Simulation summary

r2SCAN with HSE06 band edges run on gallium orthoniobate (C2/m), O interstitial finished: ZPL energy for hole capture by the -2 charge state = 2.74 eV, dFC (hole capture, initial charge state -2) = 1.27 eV, average phonon energy ⟨ħω⟩ for hole trapping at a defect of charge -2 = 42 meV, Huang–Rhys factor S (lower bound, hole capture, q = -2) = 29.8, classical activation barrier to radiationless hole capture at a centre of charge -2 = 0.43 eV, PL peak position for radiative hole capture by the -2 charge state = 1.47 eV